Computed values

When interstitial H in Sr6ZrO8 (Fm-3m) (in the growth that favours it most) is calculated with r2SCAN with HSE06 band edges, the formation energy with the Fermi level at midgap is 0.61 eV.
When a Ge substitutional on Sb in TbPtSb (F4̄3m, No. 216) (in the growth environment that most promotes this defect) is calculated with r2SCAN with HSE06 band edges, the formation energy with the Fermi level at midgap is 0.14 eV.
We ran r2SCAN with HSE06 band edges on a Cl substitutional on S in ternary skutterudite Ge₃Ir₂S₃ (18f site at (0.03, 0.19, 0.83), most favorable growth conditions for the defect) and found that its formation energy with the Fermi level at midgap is 1.54 eV.
When Te on the Cd site in HgCd₃Te₄ (I4̄2m, No. 121) (2b (0 0 0.5), allowed μ_i giving the lowest defect E_form) is calculated with r2SCAN+rVV10 with HSE06 band edges, the formation energy with the Fermi level at midgap is 1.40 eV.
When a F substitutional on Se in SrCuScSe₂S (Cmcm, No. 63) (in the growth environment that most promotes this defect) is calculated with r2SCAN with HSE06 band edges, the formation energy with the Fermi level at midgap is 1.49 eV.
We ran r2SCAN with HSE06 band edges on a S substitutional on N in ZnAlON (Pmc2₁, No. 26) (chemical potentials set by the host's decomposition products) and found that its formation energy with the Fermi level at midgap is 2.14 eV.
When Cl on O's site in Sr3GeO5 (P4/ncc) (site 4c at 0.25 0.25 0.21, in the growth that favours it most) is calculated with r2SCAN with HSE06 band edges, the formation energy with the Fermi level at midgap is -0.18 eV.
When S on the Se site in Cd₂ZnSe₂S (Cmc2₁, No. 36) (in the growth environment that most promotes this defect) is calculated with r2SCAN+rVV10 with HSE06 band edges, the formation energy with the Fermi level at midgap is 0.04 eV.
We ran r2SCAN with HSE06 band edges on a Mg substitutional on La in La₃GaO₆ (Cmc2₁, No. 36) (8b (0.19 0.39 0.04), allowed μ_i giving the lowest defect E_form) (remark: further charges may be stable) and found that its formation energy with the Fermi level at midgap is 0.92 eV.
When a vacant Y site in Y₃ScO₆ (Ia3̄, No. 206) (in the growth environment that most promotes this defect) is calculated with r2SCAN with HSE06 band edges, the formation energy with the Fermi level at midgap is 2.80 eV.
We ran r2SCAN with HSE06 band edges on a vacant Ba site in BaGeSi₃O₉ (P6̄c2, No. 188) (in the growth environment that most promotes this defect) (remark: further charges may be stable) and found that its formation energy with the Fermi level at midgap is 1.70 eV.
When a vacant O site in C₈H₇KO₂S (P2₁/c, No. 14) (Wyckoff 4e, x = 0.1, y = 0.06, z = 0.66, equilibrated with the competing phases the compound would decompose into) is calculated with r2SCAN+rVV10 with HSE06 band edges, the formation energy with the Fermi level at midgap is 2.26 eV.